Computed values

compound  symmetry  case  method  remark  result
LaRu₂SnP  #129  -  r²SCAN  -  electric field gradient Vzz at La 7.35 ×10²¹ V/m²; quadrupole asymmetry parameter for lanthanum 0.00; magnitude of CQ(La) 36.6 MHz; highest nuclear quadrupole resonance frequency of lanthanum 7.85 MHz; electric field gradient Vzz at Sn -12.3 ×10²¹ V/m²; quadrupole asymmetry parameter for tin 0.00
Ta₂N(112̄1̄) contact to rhombohedral GeTe(112̄0)  -  -  r2SCAN+rVV10 with HSE06 band edges  this method failed a lab check: a barrier's change between two metals on one substrate  n-type Schottky barrier height 0.58 eV
TiTcCoSn  #216  -  HSE  -  calculated band-gap energy 0.37 eV
LuInF6  Fm-3m  (100) surface  r²SCAN  -  γ_surf 0.74 J m-2